First-principles data

* AgCuPS<sub>4</sub> [I-4], -3% isotropic strain within the (001) plane: HSE06 calculated band gap 0.00 eV
* Cl<sub>3</sub>CsLi<sub>2</sub> [Pbcn]: r²SCAN+rVV10 shifted to the HSE06 gap refractive index in the long-wavelength limit 1.62, electronic contribution to the dielectric constant 2.63, refractive index n (λ = 589 nm) 1.64, optical anisotropy Δn in the long-wavelength limit 0.004, birefringence at 589 nm 0.004, Abbe number 51
* O<sub>6</sub>OsRuSr [P312]: RPA@r²SCAN formation enthalpy -1.50 eV per atom
* CsCl-type AlPd, shear strain of +2.25% between the [110] and [001] directions: AM05 lowest optical-branch frequency at the BZ center (negative for an imaginary mode) 229.7 cm-1
* CoCuO4 [I41md], at 8 GPa: MS0 calculated band gap 0.00 eV
* Cr3S4-type FeS<sub>4</sub>Ti<sub>2</sub> [C2/m]: r2SCAN magnetic Curie temperature 389 K, mean-field critical temperature 503 K, Weiss constant θ 503 K, spin-wave bandwidth 170 meV; vs experiment: Curie temperature = 60.2 K
* Bi<sub>2</sub>Ge<sub>3</sub>Te<sub>6</sub> [R3m], 6 GPa: r²SCAN+rVV10 near-Fermi-level density of states (DOS, window half-width ≈ 0.4 eV) 0.247 states/eV per atom
* Au<sub>6</sub>InSc [C2/m]: r2SCAN width of the hyperbolic region 0.00 eV, mean ε2 over 800–2500 nm (interband only, no Drude term) 45
* barium nickel trioxide [P6<sub>3</sub>cm], temperature: 300: HSE06 HSE06 κ<sub>ph</sub>(300 K) along the crystallographic c axis from the Peierls–Boltzmann equation 37.56 W m⁻¹ K⁻¹
* NbO<sub>7</sub>Si<sub>2</sub>Sr [C2]: r2SCAN formation enthalpy -3.02 eV per atom
* C<sub>18</sub>H<sub>20</sub>N<sub>2</sub>Se<sub>2</sub> [P-1]: HSE06 calculated band gap 3.06 eV
* NiPd6Sb [C2/m], 121Sb Mössbauer spectrum: r2SCAN isomer shift (IS) at the Sb site relative to InSb 1.69 mm/s, nuclear quadrupole coupling constant of antimony 3.26 mm/s, V<sub>zz</sub>(Sb) -7.43 ×10²¹ V/m², electric field gradient asymmetry η at the antimony nucleus 0.05
* Nb<sub>4</sub>O<sub>5</sub> [P4<sub>2</sub>/nmc]: r2SCAN largest local moment 0.17 μB, saturation magnetisation μ_0M_s 0.00 T, energy advantage of parallel spin alignment over the best alternative arrangement -13 meV per magnetic atom
* cubic yttrium dihydride (111)/cubic germanium(111): r²SCAN+rVV10 minimum atom–atom distance between film and substrate 2.68 angstrom, potential step due to the interface dipole -1.72 eV
* Hf4C3O [R-3m]: PBEsol formation enthalpy -1.43 eV per atom
* BaMnPtO6 [P312], at 600 K: r2SCAN median phonon group velocity (heat-carrying modes, κ<sub>max</sub> direction) 1.9 km/s, median τ<sub>ph</sub> (heat carriers, highest-κ direction) 3.9 ps